SmCo4B (space group P6/mmm); r2SCAN (remark: 4f moments left out); normalized volume derivative of the magnetic moment, (V/M)(dM/dV): 1.36; bulk modulus under hydrostatic loading: 159 GPa
Co₃Ge₂ (space group R3̄m); r2SCAN; normalized volume derivative of the magnetic moment, (V/M)(dM/dV): 1.80; bulk modulus under hydrostatic loading: 149 GPa